Calculated properties

We ran DFT-PBEsol on Sc4Pd3Zn (space group P4/mmm) and found that its unit cell volume is 140.3 Å³, its number of formula units Z is 1 and its volume per atom is 17.54 Å³.
We ran DFT-PBE on chalcostibite CuS₂Sb (space group Pnma) and found that its unit cell volume (Z = 4) is 340.7 Å³ and its volume per atom is 21.29 Å³.
When Mg₂O₆OsTl (space group R3) is calculated with hybrid DFT (HSE06), the unit cell volume (hexagonal axes, 30 atoms) is 339.0 Å³.
When Ge₂PbSi (space group P4̄m2) is calculated with DFT (LDA), the unit cell volume is 100.6 Å³ and the number of atoms in the cell is 4.
We ran r²SCAN+D3(BJ) on C₁₈H₁₀S₄ (space group P1̄) and found that its unit cell volume (32 atoms) is 384.8 Å³ and its volume per atom is 12.02 Å³.
When NbV4Co (space group F-43m) is calculated with DFT (r2SCAN), the unit cell volume (24 atoms) is 337.5 Å³.
When zinc-blende MgSe (space group F4̄3m) is calculated with MACE-MPA-0+D3(BJ) (machine-learned potential), the unit cell volume (Z = 4) is 208.8 Å³ and the volume per atom is 26.09 Å³.
We ran DFT (r2SCAN) on SrTe₃ (space group P4̄2₁m) and found that its unit cell volume is 269.5 Å³ and its number of formula units Z is 2.